Computed values

Task: estimate the r2SCAN+U result for Rb2MnSbF6 (I4/mmm).
Answer: mean Bader charge (Rb) 0.91 e, mean Bader charge (Mn) 1.66 e, mean Bader charge (Sb) 1.53 e and mean Bader charge (F) -0.83 e